Simulation summary

Compound & Space group & Case & Method & Atomic volume [A^3/atom] \\
\hline
cubic perovskite cesium cadmium fluoride & Pm$\bar{3}$m & -1% uniaxial deformation along [110] & PET-MAD-S 1.6+D3(BJ) (machine-learned potential) & 17.6 \\